Computed values

compound	symmetry	case	method	remark	result
Ca2Au7Ge	P-4m2	-	r2SCAN	-	unscreened Drude ħω_p 4.22 eV; lowest principal unscreened plasma frequency 4.04 eV; energy of the lowest plasmon mode 9.97 eV; localised surface plasmon Q factor (−ε1/ε2) for 633 nm light 0.81; percentage of solar radiation absorbed by an opaque slab 34 %; visible light transmission (VLT) through a 10 nm film 39 %
ordered Mg0.5Hg0.5S	P3m1	-	r2SCAN	-	shear modulus 17.1 GPa; elastic modulus (E) 46.9 GPa; Poisson ratio 0.37; calculated density 4.93 g/cm³; bulk modulus 58.6 GPa; universal anisotropy index A^U 0.21
Ag1 Am1 K1 Te3	Cmcm	-	r2SCAN+rVV10	-	potassium electric field gradient (Vzz) -0.18 ×10²¹ V/m²; (Vxx − Vyy)/Vzz at the K site 0.34; absolute value of the nuclear quadrupole coupling constant of potassium 0.257 MHz; highest K NQR frequency 0.131 MHz; silver electric field gradient (Vzz) -0.92 ×10²¹ V/m²; (Vxx − Vyy)/Vzz at the Ag site 0.92
Ba2CuZn2P3	P63/mmc	at 300 K	r2SCAN	-	lattice thermal conductivity along the a axis 4.3 W/(m·K); b-direction phonon thermal conductivity kph 4.3 W/(m·K); κ_lat (c axis) 3.3 W/(m·K)
Sc2Pd3Si2	Pbam	-	r2SCAN	-	compression modulus 147 GPa
BaNiPaSe4	P21/m	-	r2SCAN+rVV10	-	calculated electronic band gap Eg with SOC included 0.00 eV
P3121 Te(10-10) on Fm-3m BaO(100)	-	-	r2SCAN+rVV10 with HSE06 band edges	-	valence band offset Ev(Te) − Ev(BaO) 0.903 eV; conduction band offset Ec(Te) − Ec(BaO) -1.91 eV
amorphous In35Zn26W20Sn19 oxide	-	-	r2SCAN+rVV10	a learned potential made the glass	mass density (ρ) 6.75 g/cm³
ordered Zr2.5Ti0.5N	Cmcm	-	r2SCAN	-	calculated bandgap 0.00 eV
In1 K1 Rb2 Sb2	Ibam	-	r2SCAN+rVV10	-	rubidium electric field gradient (Vzz) -4.22 ×10²¹ V/m²; (Vxx − Vyy)/Vzz at the Rb site 0.38; absolute value of the nuclear quadrupole coupling constant of rubidium 13.6 MHz; highest Rb NQR frequency 6.98 MHz; potassium electric field gradient (Vzz) 2.01 ×10²¹ V/m²; (Vxx − Vyy)/Vzz at the K site 0.91
HfTiAsP	P-6m2	-	r2SCAN	-	wavelength of the reflectance dip 410 nm; reflectance at the dip minimum 42 %
Ga2Al2As3Sb	Cmm2	+2% uniaxial strain along [010]	PBEsol	-	minimum optical phonon frequency ω_min at the Γ point (imaginary modes negative) 64.76 1/cm
Li2MgSbS4	Imma	121Sb Mössbauer spectrum	r2SCAN	-	chemical isomer shift of antimony with respect to InSb -3.89 mm/s; electric quadrupole interaction parameter eQV_zz for antimony 3.91 mm/s; antimony electric field gradient (Vzz) -8.91 ×10²¹ V/m²; (Vxx − Vyy)/Vzz at the Sb site 0.33
La2Ag2Ti3O10	I4/mmm	electrons	r2SCAN + spin-orbit coupling	-	S (600 K, doping 1e+18 cm⁻³) -532 uV/K; S (600 K, doping 1e+19 cm⁻³) -334 uV/K; S (600 K, doping 1e+20 cm⁻³) -141 uV/K; S (600 K, doping 1e+21 cm⁻³) -71 uV/K
Cu4 Sc1 Si2	P42/mnm	-	r2SCAN	-	real part of the dielectric function at 633 nm -1.1; dielectric loss factor ε″ at 633 nm wavelength 13
Zn3SiGe2P6	C2	-	PBEsol+D3(BJ)	-	harmonic average of the effective mass of holes over crystal directions 0.186 m_0